{"compound": "lanthanum scandate", "space_group": "P2_1/m, #11", "method": "DFT (PBEsol)", "volume of the unit cell [Å³]": 155.8, "number of formula units Z": 2}
{"compound": "YAgAl", "space_group": "P-6m2", "method": "DFT (PBEsol)", "volume of the unit cell [Å³]": 125.8, "number of formula units Z": 2}
{"compound": "Co1 N4 Sc2 Si1", "space_group": "P-6m2, #187", "method": "PET-OMat-S (machine-learned potential)", "volume of the unit cell (Z = 1) [Å³]": 92.39}
{"compound": "As4 Ge1 Sn2", "space_group": "P2_1/m, #11", "method": "PET-OMAD-S (machine-learned potential)", "volume of the unit cell (Z = 2) [Å³]": 406.9, "volume per atom [Å³]": 29.06}
{"compound": "Pb7SnTe8", "space_group": "Fm-3m", "method": "r2SCAN+rVV10+SOC", "volume of the unit cell [Å³]": 2157, "number of formula units Z": 4, "volume per atom [Å³]": 33.71}
{"compound": "Al1 In2 Sb3", "space_group": "Imm2, #44", "method": "DFT (PBE)", "volume of the unit cell [Å³]": 414.8, "number of formula units Z": 2}
{"compound": "Ni2SnSb", "space_group": "P-6m2", "method": "TM", "volume of the unit cell [Å³]": 66.47, "number of atoms in the cell": 4, "volume per atom [Å³]": 16.62}
{"compound": "Li11TiAs5", "space_group": "Cm", "method": "DFT (r2SCAN)", "volume of the unit cell [Å³]": 568.8, "number of formula units Z": 2}
{"compound": "Ba2 N1 O3 Ta1", "space_group": "Immm, #71", "method": "DFT (r2SCAN)", "volume of the unit cell (Z = 2) [Å³]": 226.9}
{"compound": "AgAlSe2", "space_group": "P3m1", "method": "revTPSS", "volume of the unit cell [Å³]": 84.74, "number of atoms in the cell": 4}
{"compound": "Ge1 Sr1 Zn1", "space_group": "P6_3/mmc, #194", "method": "DFT (r2SCAN)", "volume of the unit cell (Z = 6) [Å³]": 442.8}
{"compound": "Ge1 Mg4 N8 Si3", "space_group": "P1, #1", "method": "DFT (PBE)", "volume of the unit cell [Å³]": 179.1, "number of formula units Z": 1, "volume per atom [Å³]": 11.20}
{"compound": "As1 Au3 Ba6 Sb2", "space_group": "Immm, #71", "method": "PET-OMat-S (machine-learned potential)", "volume of the unit cell [Å³]": 839.5, "number of atoms in the cell": 24}
{"compound": "cubic lutetium dihydride", "method": "DFT (r2SCAN)", "volume of the unit cell (12 atoms) [Å³]": 124.4}
{"compound": "D022 NbAl3", "space_group": "I4/mmm", "method": "hybrid DFT (HSE06)", "volume of the unit cell (Z = 2) [Å³]": 125.5}
{"compound": "Ag1 Co2 Ti2", "space_group": "P4/mbm, #127", "method": "PET-OMat-S (machine-learned potential)", "volume of the unit cell (10 atoms) [Å³]": 141.2}
{"compound": "SrRh3Tl5", "space_group": "P6/mmm", "method": "DFT (r2SCAN)", "volume of the unit cell [Å³]": 220.9, "number of atoms in the cell": 9}
{"compound": "Li3 Sc1 Se3", "space_group": "R-3, #148", "method": "DFT (r2SCAN)", "volume of the unit cell (hexagonal axes) [Å³]": 855.5, "number of atoms in the cell": 42}
{"compound": "Cu1 Ga1 Ir1 Pd1", "space_group": "F-43m, #216", "method": "PET-OMat-S (machine-learned potential)", "volume of the unit cell (Z = 4) [Å³]": 221.7}
{"compound": "Cu1 Ni1 O12 V4", "space_group": "C2, #5", "method": "r2SCAN+U", "volume of the unit cell (Z = 2) [Å³]": 469.1, "volume per atom [Å³]": 13.03}
{"compound": "gamma-Ni31Si12", "method": "revPBE+D3", "volume of the unit cell [Å³]": 449.3, "number of formula units Z": 1}
{"compound": "Ir2NiSi6", "space_group": "P-3m1", "method": "SevenNet-l3i5 (machine-learned potential)", "volume of the unit cell [Å³]": 134.7, "number of formula units Z": 1}
{"compound": "Ca2 O1 Sb2 Sr2", "space_group": "I4/mmm, #139", "method": "hybrid DFT (HSE06)", "volume of the unit cell [Å³]": 388.5, "number of formula units Z": 2}
{"compound": "zinc-blende cadmium oxide", "method": "SevenNet-l3i5 (machine-learned potential)", "volume of the unit cell [Å³]": 137.1, "number of formula units Z": 4}